compound, symmetry, method, result
Ti6Mo2Ge, "R-3, #148", DFT-r2SCAN, "unit-cell volume (hexagonal axes, Z = 3) 439.8 Å³; volume per atom 16.29 Å³"
copper germanium telluride, "Imm2, #44", DFT-HSE06, unit-cell volume (Z = 2) 324.9 Å³
Rb4OSe, "P4/mmm, #123", DFT-r2SCAN, unit-cell volume (Z = 1) 203.9 Å³; volume per atom 33.98 Å³
Pb4Sn2SeSTe4, "Cm, #8", PET-OMat-S (machine-learned potential), unit-cell volume 784.0 Å³; number of formula units Z 2; volume per atom 32.66 Å³
SnPb3Ge4, P3m1, BEEF-vdW, unit-cell volume (8 atoms) 267.3 Å³
BeHg3S4, "R3m, #160", DFT-r2SCAN, unit-cell volume (hexagonal axes) 551.4 Å³; number of atoms in the cell 24; volume per atom 22.97 Å³
Ti6N5, "C2/m, #12", DFT-r2SCAN, unit-cell volume (Z = 2) 225.9 Å³
Te3MoO12, "R-3, #148", DFT-PBE, unit-cell volume (hexagonal axes) 612.0 Å³; number of atoms in the cell 48
CoGa2Al6, P-62m, DFT-r2SCAN, unit-cell volume (Z = 1) 140.0 Å³
HfPtZn2, Fm-3m, DFT-r2SCAN, unit-cell volume 245.2 Å³; number of atoms in the cell 16
MgZn4Se5, "R3m, #160", PBEsol+D4, "unit-cell volume (hexagonal axes, 30 atoms) 679.0 Å³"
VMo, Cmmm, PET-OMAD-S (machine-learned potential), unit-cell volume 56.44 Å³; number of atoms in the cell 4
InGaAsCl, "R3m, #160", rev-vdW-DF2, unit-cell volume (hexagonal axes) 348.2 Å³; number of formula units Z 3
LiSe8, "C2/m, #12", BEEF-vdW, unit-cell volume (18 atoms) 498.1 Å³; volume per atom 27.67 Å³
ZrCo2B2, "P21/m, #11", DFT-r2SCAN, unit-cell volume 103.0 Å³; number of formula units Z 2; volume per atom 10.30 Å³
SrNbNO2, "I4cm, #108", PBEsol+U, unit-cell volume 262.0 Å³; number of formula units Z 4
MgFeIr2, "P4/mmm, #123", DFT-r2SCAN, unit-cell volume 113.0 Å³; number of formula units Z 2
CdRh2In, "Fm-3m, #225", DFT-PBEsol, unit-cell volume 256.0 Å³; number of formula units Z 4; volume per atom 16.00 Å³
PdSiSe3, "C2/m, #12", r2SCAN+rVV10, unit-cell volume (20 atoms) 477.6 Å³; volume per atom 23.88 Å³
Li4Ga4Se7Te, "P3m1, #156", rev-vdW-DF2, unit-cell volume 362.8 Å³; number of atoms in the cell 16
Li2Pb, "Fd-3m, #227", DFT-PBE, unit-cell volume 509.5 Å³; number of formula units Z 8; volume per atom 21.23 Å³
Sn2N2Se, "P63/mmc, #194", BEEF-vdW, unit-cell volume 167.4 Å³; number of atoms in the cell 10; volume per atom 16.74 Å³
MoAl5, "P6322, #182", PET-OMAD-S (machine-learned potential), unit-cell volume 181.5 Å³; number of atoms in the cell 12
molybdenum(VI) tetrachloride oxide, "I4, #79", optB88-vdW, unit-cell volume 275.4 Å³; number of formula units Z 2; volume per atom 22.95 Å³
Li3Ge, "Fm-3m, #225", DFT-r2SCAN, unit-cell volume 238.6 Å³; number of atoms in the cell 16
SrPtCuZn, "R3m, #160", DFT-HSE06, "unit-cell volume (hexagonal axes, 12 atoms) 263.3 Å³"
LaRuSiO5, Pbam, DFT-r2SCAN, unit-cell volume (32 atoms) 371.8 Å³
AlCu, Pm-3m, DFT-PBEsol, unit-cell volume 26.03 Å³; number of atoms in the cell 2; volume per atom 13.01 Å³
HfZr2Nb6Mo3, "Cmmm, #65", DFT-PBEsol, unit-cell volume (24 atoms) 429.2 Å³; volume per atom 17.88 Å³
RbMgCdF6, "C2/m, #12", DFT-r2SCAN, unit-cell volume (36 atoms) 544.0 Å³
YCo2Ge2, "I4/mmm, #139", DFT-r2SCAN, unit-cell volume (Z = 2) 155.2 Å³; volume per atom 15.52 Å³
Tl3VSe4, "I-43m, #217", r2SCAN+rVV10, unit-cell volume (Z = 2) 461.6 Å³